| compound | space group | case | theory | remark | surface energy [J/m2] |
|---|---|---|---|---|---|
| CuIn₃As₂Se₂ | P-4m2 | (001)-oriented surface, terminated by half a layer of Cu over Se | r²SCAN+rVV10 | - | 0.37 |
| Ti₂Al₂N | P-3m1 | (01-12)-oriented surface | PBEsol | - | 1.39 |
| SrMoO3 | Imma | (010) surface | r2SCAN | - | 1.37 |
| ScTa₄Ge₃ | I4/mcm | (213)-oriented surface | r2SCAN | - | 1.87 |
| Mg₃ZnInGa₇Te₁₆ | P-4 | (112)-oriented surface | r2SCAN | - | 0.39 |
| Cu₂HgSiTe₃S | Cm | (111)-oriented surface | r2SCAN | - | 0.33 |
| Y₄CS₂ | Cmmm | (010)-oriented surface, terminated by half a layer of Y₂C over Y | r2SCAN | - | 1.15 |
| Ni₇Al | Fm-3m | (111)-oriented surface | r2SCAN | - | 2.07 |
| NaCoPdO₄ | Imma | (013)-oriented surface, non-spin-polarized | r2SCAN | - | 1.53 |
| LuGa₃ | P6₃/mmc | (20-21)-oriented surface | r2SCAN | - | 1.02 |
| AgZnIn₄ | P4/nbm | (110)-oriented surface | r2SCAN | - | 0.47 |
| Sr₄In₂Ga | R-3m | (10-11)-oriented surface, film thickness 9.5 Å | HSE06 | doubtful: it includes the strain energy of another functional's geometry | 0.65 |
| Fe₃Ni₃B₂ | P2₁ | (102)-oriented surface | r2SCAN | - | 2.54 |
| TiNiPd2 | Cmcm | (110) surface, no spin | r2SCAN | - | 2.10 |
| hafnium trisulphide | P2₁/m | (001)-oriented surface | r²SCAN+rVV10 | - | 0.17 |
| Cs₄VSe₄ | I4₁/acd | (112)-oriented surface | r2SCAN | - | 0.17 |